Calculated properties

When BaSrMgAsP (Cmc21, #36) (at 300 K) is calculated with r2SCAN+rVV10, the κ_L is 3.0 W/m·K, the isotopically pure lattice thermal conductivity is 3.0 W/m·K, the lattice contribution to the thermal conductivity with 100 nm grains is 1.9 W/m·K, the phonon thermal diffusivity is 2.2 mm²/s, the isochoric heat capacity per unit volume is 1.34 MJ/(m³ K) and the heat-capacity-weighted anharmonic linewidth (% of frequency) is 1.5.
When columbite CoNb2O6 (at 600 K) is calculated with r2SCAN+U, the κ_L is 3.1 W/m·K, the isotopically pure lattice thermal conductivity is 3.1 W/m·K, the lattice contribution to the thermal conductivity with 100 nm grains is 2.7 W/m·K, the phonon thermal diffusivity is 0.92 mm²/s, the isochoric heat capacity per unit volume is 3.35 MJ/(m³ K) and the heat-capacity-weighted anharmonic linewidth (% of frequency) is 4.6.
When Sr2MnHfO6 (C2/m, #12) (at 600 K) is calculated with r2SCAN+U, the phononic part of the thermal conductivity for heat flow along the crystallographic a axis is 2.4 W/m·K, the lattice thermal conductivity along the b axis is 2.4 W/m·K and the κ_L,c is 2.6 W/m·K.
We ran r2SCAN+rVV10 on Y5AgSe8 (F-43m, #216) (at 300 K) and found that its κ_L is 1.7 W/m·K, its isotopically pure lattice thermal conductivity is 1.7 W/m·K, its lattice contribution to the thermal conductivity with 100 nm grains is 1.1 W/m·K, its phonon thermal diffusivity is 1.2 mm²/s, its isochoric heat capacity per unit volume is 1.37 MJ/(m³ K) and its heat-capacity-weighted anharmonic linewidth (% of frequency) is 2.3.
When defect chalcopyrite ZnGa2Se4 (I-4, #82) (at 600 K) is calculated with r2SCAN meta-GGA, the κ_L is 4.1 W/m·K, the isotopically pure lattice thermal conductivity is 4.2 W/m·K, the lattice contribution to the thermal conductivity with 100 nm grains is 2.5 W/m·K, the phonon thermal diffusivity is 2.4 mm²/s, the isochoric heat capacity per unit volume is 1.69 MJ/(m³ K) and the heat-capacity-weighted anharmonic linewidth (% of frequency) is 1.8.
We ran r2SCAN meta-GGA on Ba3TeO6 (R-3, #148) (at 300 K) and found that its phononic part of the thermal conductivity for heat flow along the crystallographic a axis is 2.9 W/m·K, its lattice thermal conductivity along the b axis is 2.9 W/m·K and its κ_L,c is 2.6 W/m·K.
We ran r2SCAN meta-GGA on SrB2C2 (I4/mcm, #140) (at 300 K) and found that its phononic part of the thermal conductivity for heat flow along the crystallographic a axis is 45 W/m·K, its lattice thermal conductivity along the b axis is 45 W/m·K and its κ_L,c is 15 W/m·K.
We ran r2SCAN meta-GGA on ZnAs2 (P21/c, #14) (at 300 K) and found that its κ_L is 10 W/m·K, its isotopically pure lattice thermal conductivity is 11 W/m·K, its lattice contribution to the thermal conductivity with 100 nm grains is 4.2 W/m·K, its phonon thermal diffusivity is 6.2 mm²/s, its isochoric heat capacity per unit volume is 1.67 MJ/(m³ K) and its heat-capacity-weighted anharmonic linewidth (% of frequency) is 1.0.
When MgBr2 (P-3m1, #164) (at 300 K) is calculated with r2SCAN+rVV10, the κ_L is 4.5 W/m·K, the isotopically pure lattice thermal conductivity is 4.5 W/m·K, the lattice contribution to the thermal conductivity with 100 nm grains is 3.5 W/m·K, the phonon thermal diffusivity is 3.0 mm²/s, the isochoric heat capacity per unit volume is 1.48 MJ/(m³ K) and the heat-capacity-weighted anharmonic linewidth (% of frequency) is 4.2.
When TiAs2O7 (C2/c) (at 300 K) is calculated with r2SCAN meta-GGA, the phononic part of the thermal conductivity for heat flow along the crystallographic a axis is 7.0 W/m·K, the lattice thermal conductivity along the b axis is 5.6 W/m·K and the κ_L,c is 7.8 W/m·K.
We ran r2SCAN meta-GGA on ordered Mg0.25Zn0.75S (Pm, #6) (at 600 K) and found that its phononic part of the thermal conductivity for heat flow along the crystallographic a axis is 7.2 W/m·K, its lattice thermal conductivity along the b axis is 7.8 W/m·K and its κ_L,c is 6.2 W/m·K.
When La2AgGaSe5 (Cmc21, #36) (at 300 K) is calculated with r2SCAN+rVV10, the phononic part of the thermal conductivity for heat flow along the crystallographic a axis is 1.2 W/m·K, the lattice thermal conductivity along the b axis is 0.61 W/m·K and the κ_L,c is 0.73 W/m·K.